Formula; Symmetry; Theory; Result
Li4Sb2Sr; #166; DFT-r2SCAN; "unit cell volume (hexagonal axes) 488.7 Å³; number of atoms in the cell 21"
AuCu2Ir; #160; DFT-HSE06; "unit cell volume (hexagonal axes, Z = 3) 168.3 Å³; volume per atom 14.03 Å³"